PBEsol run on Au3Hf5 in P4/mmm, #123 finished: volume of the conventional unit cell = 156.6 Å³, number of atoms in the cell = 8, volume per atom = 19.58 Å³